SG4 gives Lu2Sc6SbAs7 (Imm2) a cell volume V (32 atoms) of 671.7 Å³.

r2SCAN+rVV10 gives NaAg3O2 (Ibam) a cell volume V (24 atoms) of 372.7 Å³.

DFT (PBEsol) predicts that La3Y3P2As4 (C2) has a cell volume V of 612.5 Å³ and a number of atoms in the cell of 24.

TPSS gives rock-salt HfN (Fm-3m) a cell volume V of 92.74 Å³ and a number of atoms in the cell of 8.